PbCdF6 [R-3] | r²SCAN shifted to the HSE06 gap | refractive index at long wavelengths: 1.57 | electronic permittivity: 2.47 | refractive index at 589 nm: 1.59 | birefringence at long wavelengths: 0.014 | birefringence at 589 nm: 0.015 | Abbe number: 35
GaOCl (gallium oxychloride) [Pmmn] | r²SCAN+rVV10 shifted to the HSE06 gap | refractive index at long wavelengths: 1.86 | electronic permittivity: 3.45 | refractive index at 589 nm: 1.88 | birefringence at long wavelengths: 0.126 | birefringence at 589 nm: 0.135 | Abbe number: 45
CuMnP2O7 [C2] | r²SCAN+U shifted to the HSE06 gap | refractive index at long wavelengths: 1.90 | electronic permittivity: 3.62 | refractive index at 589 nm: 2.78 | birefringence at long wavelengths: 0.486 | birefringence at 589 nm: 2.277 | onset of direct absorption at 1 per μm: 2.21 eV
V2O3F3 [P1] | r²SCAN+U shifted to the HSE06 gap | refractive index at long wavelengths: 2.03 | electronic permittivity: 4.11 | refractive index at 589 nm: 2.15 | birefringence at long wavelengths: 0.546 | birefringence at 589 nm: 0.737 | Abbe number: 8.1
AgInP2O7 (silver indium diphosphate) [P2_1/c] | r²SCAN shifted to the HSE06 gap | refractive index at long wavelengths: 1.68 | electronic permittivity: 2.83 | refractive index at 589 nm: 1.70 | birefringence at long wavelengths: 0.017 | birefringence at 589 nm: 0.018 | Abbe number: 64
barium calcium bismuth oxide Ba3CaBi2O9 [Immm] | r²SCAN shifted to the HSE06 gap | refractive index at long wavelengths: 2.11 | electronic permittivity: 4.47 | refractive index at 589 nm: 2.27 | birefringence at long wavelengths: 0.029 | birefringence at 589 nm: 0.056 | onset of direct absorption at 1 per μm: 2.44 eV
NaBiWMoO8 [I-4] | r²SCAN shifted to the HSE06 gap+SOC | refractive index at long wavelengths: 2.23 | electronic permittivity: 4.98 | refractive index at 589 nm: 2.32 | birefringence at long wavelengths: 0.060 | birefringence at 589 nm: 0.072 | Abbe number: 18
IrBrF2 [C2/m] | r²SCAN+rVV10 shifted to the HSE06 gap | refractive index at long wavelengths: 2.04 | electronic permittivity: 4.16 | refractive index at 589 nm: 2.12 | birefringence at long wavelengths: 0.401 | birefringence at 589 nm: 0.463 | Abbe number: 16
KIrAsO6 [P312] | r²SCAN shifted to the HSE06 gap | refractive index at long wavelengths: 2.31 | electronic permittivity: 5.33 | refractive index at 589 nm: 2.42 | birefringence at long wavelengths: 0.581 | birefringence at 589 nm: 0.722 | onset of direct absorption at 1 per μm: 1.60 eV
intermetallic Sr2CaBi2 [P-3m1] | r²SCAN shifted to the HSE06 gap+SOC | refractive index at long wavelengths: 3.34 | electronic permittivity: 11.1 | refractive index at 589 nm: 3.76 | birefringence at long wavelengths: 0.002 | birefringence at 589 nm: 0.049 | onset of direct absorption at 1 per μm: 0.89 eV
Tl2ReBr4Cl2 [C2/m] | r²SCAN+rVV10 shifted to the HSE06 gap | refractive index at long wavelengths: 2.20 | electronic permittivity: 4.85 | refractive index at 589 nm: 2.32 | birefringence at long wavelengths: 0.042 | birefringence at 589 nm: 0.046 | onset of direct absorption at 1 per μm: 2.85 eV
cesium gold sulfide Cs3AuS2 [R-3c] | r²SCAN+rVV10 shifted to the HSE06 gap | refractive index at long wavelengths: 1.95 | electronic permittivity: 3.79 | refractive index at 589 nm: 2.03 | birefringence at long wavelengths: 0.233 | birefringence at 589 nm: 0.285 | Abbe number: 15
manganese vanadium oxide MnV2O4 [P2_1/c] | r²SCAN+U shifted to the HSE06 gap | refractive index at long wavelengths: 2.25 | electronic permittivity: 5.07 | refractive index at 589 nm: 2.36 | birefringence at long wavelengths: 0.130 | birefringence at 589 nm: 0.176 | onset of direct absorption at 1 per μm: 2.71 eV
potassium tantalum oxide KTa5O13 [Pbcm] | r²SCAN shifted to the HSE06 gap | refractive index at long wavelengths: 2.05 | electronic permittivity: 4.21 | refractive index at 589 nm: 2.10 | birefringence at long wavelengths: 0.038 | birefringence at 589 nm: 0.044 | Abbe number: 29
cesium mercury zinc fluoride Cs3HgZn2F9 [P-3m1] | r²SCAN shifted to the HSE06 gap | refractive index at long wavelengths: 1.63 | electronic permittivity: 2.65 | refractive index at 589 nm: 1.65 | birefringence at long wavelengths: 0.001 | birefringence at 589 nm: 0.001 | Abbe number: 53
palladium gold fluoride Pd2AuF6 [C2/m] | r²SCAN+rVV10 shifted to the HSE06 gap | refractive index at long wavelengths: 2.12 | electronic permittivity: 4.51 | refractive index at 589 nm: 2.87 | birefringence at long wavelengths: 0.462 | birefringence at 589 nm: 1.067 | onset of direct absorption at 1 per μm: 2.08 eV